We ran r2SCAN on Ga₃RhSc₄ (Pmm2, no. 25) and found that its NN Ga–Ga separation is 2.63 angstrom, its first-neighbor distance r(Sc–Rh) is 2.66 angstrom, its first-neighbor distance r(Rh–Ga) is 2.69 angstrom and its first-neighbor distance r(Sc–Ga) is 2.77 angstrom.
When diniobium trioxide (C2/c, no. 15) is calculated with r2SCAN, the first-neighbor distance r(Nb–O) is 2.06 angstrom.
We ran r2SCAN on LaCoCu (P21/c) and found that its NN Co–Co separation is 2.29 angstrom, its first-neighbor distance r(Co–Cu) is 2.51 angstrom and its first-neighbor distance r(La–Co) is 2.84 angstrom.
When NaPO2F2 (P-1) is calculated with r2SCAN, the first-neighbor distance r(P–O) is 1.47 angstrom, the first-neighbor distance r(P–F) is 1.56 angstrom and the first-neighbor distance r(Na–O) is 2.30 angstrom.
We ran r2SCAN on TeSeO₄ (Cc, no. 9) and found that its first-neighbor distance r(Se–O) is 1.69 angstrom and its first-neighbor distance r(Te–O) is 1.90 angstrom.
We ran r2SCAN on AuZn (I41/amd) and found that its first-neighbor distance r(Au–Zn) is 2.70 angstrom.
We ran r2SCAN on Ni5IrGe2 (Pbam) and found that its first-neighbor distance r(Ni–Ge) is 2.48 angstrom, its NN Ni–Ni separation is 2.49 angstrom and its first-neighbor distance r(Ir–Ge) is 2.55 angstrom.
When Zr₄SiC₂Sb (P6̄m2, no. 187) is calculated with r2SCAN, the first-neighbor distance r(Zr–C) is 2.32 angstrom, the first-neighbor distance r(Zr–Si) is 2.84 angstrom and the first-neighbor distance r(Zr–Sb) is 3.02 angstrom.
When AlPtO₂ (P6₃/mmc, no. 194) is calculated with r2SCAN, the first-neighbor distance r(Al–O) is 1.89 angstrom and the first-neighbor distance r(Pt–O) is 2.04 angstrom.
We ran r2SCAN on ZnK₂RbF₆ (P2₁/c, no. 14) and found that its first-neighbor distance r(Zn–F) is 1.88 angstrom, its first-neighbor distance r(K–F) is 2.62 angstrom and its first-neighbor distance r(Rb–F) is 2.66 angstrom.
When Ga₂SBr₂ (P2₁/m, no. 11) is calculated with r2SCAN+rVV10, the first-neighbor distance r(Ga–S) is 2.20 angstrom and the first-neighbor distance r(Ga–Br) is 2.52 angstrom.
We ran r2SCAN on Zn₃Au₂Ag₃ (Pmmm, no. 47) and found that its first-neighbor distance r(Ag–Zn) is 2.70 angstrom, its first-neighbor distance r(Au–Zn) is 2.71 angstrom and its NN Ag–Ag separation is 2.82 angstrom.
When PbSnTe2 (R3m) is calculated with r2SCAN+rVV10, the first-neighbor distance r(Sn–Te) is 3.03 angstrom and the first-neighbor distance r(Pb–Te) is 3.10 angstrom.
When W₂Hg₂O₇ (P2/c, no. 13) is calculated with r2SCAN, the first-neighbor distance r(W–O) is 1.73 angstrom and the first-neighbor distance r(Hg–O) is 2.12 angstrom.
When Fr3InGa8 (I-4m2) is calculated with r2SCAN, the NN Ga–Ga separation is 2.46 angstrom, the first-neighbor distance r(In–Ga) is 2.77 angstrom, the first-neighbor distance r(Fr–Ga) is 3.81 angstrom and the NN Fr–Fr separation is 3.82 angstrom.
We ran r2SCAN on ZrY₂ (I4/mmm, no. 139) and found that its first-neighbor distance r(Y–Zr) is 3.36 angstrom.
We ran r2SCAN on NiNdGe₂ (Cmcm, no. 63) and found that its first-neighbor distance r(Ni–Ge) is 2.32 angstrom and its first-neighbor distance r(Nd–Ge) is 3.16 angstrom.
We ran r2SCAN+rVV10 on C₁₇H₁₂F₁₂N₁₂ (I4̄, no. 82) and found that its first-neighbor distance r(C–H) is 1.07 angstrom, its NN N–N separation is 1.30 angstrom, its first-neighbor distance r(C–N) is 1.34 angstrom, its first-neighbor distance r(C–F) is 1.35 angstrom and its NN C–C separation is 1.37 angstrom.
We ran r2SCAN+U+rVV10 on Cr₂XeF₁₀ (P1̄, no. 2) and found that its first-neighbor distance r(Cr–F) is 1.70 angstrom and its first-neighbor distance r(Xe–F) is 1.92 angstrom.
When CaRh3O4 (Pm-3n) is calculated with r2SCAN, the first-neighbor distance r(Rh–O) is 2.01 angstrom and the first-neighbor distance r(Ca–O) is 2.46 angstrom.
We ran r2SCAN on BiGa₂Mg₅ (I4/mcm, no. 140) and found that its NN Ga–Ga separation is 2.60 angstrom, its first-neighbor distance r(Mg–Ga) is 2.76 angstrom and its first-neighbor distance r(Mg–Bi) is 3.12 angstrom.
We ran r2SCAN on Al₈Ga₃Sr₃ (Immm, no. 71) and found that its first-neighbor distance r(Ga–Al) is 2.64 angstrom, its NN Al–Al separation is 2.71 angstrom, its first-neighbor distance r(Sr–Ga) is 3.25 angstrom and its first-neighbor distance r(Sr–Al) is 3.32 angstrom.
When Sc4Hf2C3S3 (C2/c) is calculated with r2SCAN, the first-neighbor distance r(Hf–C) is 2.26 angstrom, the first-neighbor distance r(Sc–C) is 2.34 angstrom and the first-neighbor distance r(Sc–S) is 2.63 angstrom.
We ran r2SCAN on GaY₃Si₃ (Imm2, no. 44) and found that its first-neighbor distance r(Ga–Si) is 2.38 angstrom, its NN Si–Si separation is 2.42 angstrom and its first-neighbor distance r(Y–Si) is 2.95 angstrom.